First-principles data

## Co-Ir compound CoIr (space group R-3m, No. 166)
DFT-r2SCAN results
energy above hull: 46 meV/atom
cohesive energy: 5.88 eV/atom
states at Fermi level: 1.07 per eV per atom
unenhanced Sommerfeld coefficient: 5.04 mJ/(mol K²)
density: 16.29 g/cm³
formation energy with spin-orbit coupling: 0.037 eV/atom

## BaAgAuSb2 (barium silver gold antimonide) (space group P4/nmm, No. 129)
r²SCAN+rVV10 results
energy above hull: 0.0 meV/atom
cohesive energy: 3.60 eV/atom
states at Fermi level: 0.36 per eV per atom
unenhanced Sommerfeld coefficient: 4.20 mJ/(mol K²)
density: 8.56 g/cm³
formation energy with spin-orbit coupling: -0.642 eV/atom

## Zr-W-Mo compound Zr2WMo3 (space group R-3m, No. 166)
DFT-r2SCAN results
energy above hull: 3 meV/atom
cohesive energy: 6.17 eV/atom
states at Fermi level: 0.48 per eV per atom
unenhanced Sommerfeld coefficient: 6.84 mJ/(mol K²)
density: 9.88 g/cm³
formation energy with spin-orbit coupling: -0.123 eV/atom

## Rb3Ag2FeF9 (rubidium silver iron fluoride) (space group P-3m1, No. 164)
r²SCAN+U results
energy above hull: 10 meV/atom
states at Fermi level: 0.18 per eV per atom
unenhanced Sommerfeld coefficient: 6.3 mJ/(mol K²)
density: 4.75 g/cm³